RbLiZn$_{3}$O$_{4}$ in Cm by ensemble Monte Carlo (on r2SCAN's valleys corrected by HSE06) -> maximum of the electron velocity–field curve at 600 K 1.667 10⁷ cm/s, E-field to attain 90% of max. electron velocity (600 K) 400 kV/cm, μ$_{e}$ along the field (Monte Carlo, 600 K) 44 cm²/(V s), mean electron energy ⟨E⟩ (F = 100 kV/cm, T = 600 K) 0.088 eV, average electron transit velocity for the first 50 nm traveled in a 100 kV/cm field at 600 K 0.41 10⁷ cm/s, electron drift velocity v$_{d}$ (E = 100 kV/cm, T = 600 K) 0.43 10⁷ cm/s
Bi$_{2}$MgO$_{6}$(110)/Li$_{2}$S(110) stack by r2SCAN+rVV10 -> separation work 1.63 J/m2, minimum distance across the interface d$_{min}$ 1.68 angstrom, interfacial dipole energy 2.17 eV
Sr$_{2}$Ir$_{2}$CuSi$_{3}$(010) surface in Amm2, 8.4 Å film by DFT (PBEsol) -> surface energy per unit area 1.4 J/m2
LiLuW$_{2}$O$_{8}$(100) surface in P2/c by r2SCAN+rVV10 -> VBM depth below vacuum 7.4 eV
Bi$_{2}$O$_{3}$ in I2$_{1}$3 by DFT (r2SCAN) -> crystal density 6.67 g cm⁻³, energy above the lowest-energy combination of other phases 257 meV/atom, crystal binding energy relative to isolated atoms 3.64 eV/atom; vs observed: Bi2O3 (P21/c): cohesive energy 3.61 eV per atom (heats of formation); Bi2O3 (monoclinic, P21/c): density 9200 kg/m³
Hf2ZrS3Se3 in P31m, sheet, 1 layer by MACE-MPA-0+D3(BJ) (machine-learned potential) -> energy of cleavage 0.4 J/m2
GdVO3 in Pnma by r2SCAN+U -> bulk/shear modulus ratio 2.16, longitudinal sound velocity 6.53 km s⁻¹, transverse sound velocity 3.49 km s⁻¹, average acoustic velocity 3.90 km s⁻¹, θ$_{D}$ 514 K, κ$_{ph}$,min 1.5 W m-1 K-1
Hf$_{10}$Ge$_{7}$ in P$\bar{3}$1m by DFT (r2SCAN) -> worst-axis ρ$_{0λ}$ 41.8 ×10⁻¹⁶ Ω m²
Ta$_{3}$TiVC$_{5}$ in R3m, Zr incorporated on the Ta sublattice (site 3 of 3), 1 in 12 by TM (remark: doubtful: the cells may differ in a second way, such as a distortion that only some of them made, so their differences needn't come from the stated change) -> density of electronic states g(E) within roughly 0.4 eV on either side of the Fermi level 0.327 states/eV per atom
PbGeSO6 in P312 by MACE-MPA-0 (machine-learned potential) (remark: without LO-TO splitting) -> ω$_{max}$(Γ) 713 cm-1
Ba2Hf7O16 in R-3 by DFT (r2SCAN) -> maximum zone-center phonon frequency without the nonanalytic correction 772 cm-1, wavenumber of the most intense Raman band in the 120–400 cm⁻¹ region 303 cm-1, Raman scattering efficiency of the strongest peak in the 120–400 cm⁻¹ range 89.9 10⁻⁹ per cm and steradian, fraction of the full spectrum's integrated Raman intensity due to the strongest line from 120 to 400 cm⁻¹ 23 %, differential Raman cross-section per unit volume summed over all non-LO lines between 120 and 400 cm⁻¹ 269.2 10⁻⁹ per cm and steradian
Cu$_{2}$CrSe$_{4}$ in P$\bar{4}$2m by r2SCAN+rVV10 -> rigidity modulus 15.8 GPa, tensile modulus 40.3 GPa, Poisson coefficient 0.27, crystal density 5.27 g cm⁻³, K 26.3 GPa, elastic anisotropy index Aᵁ 2.5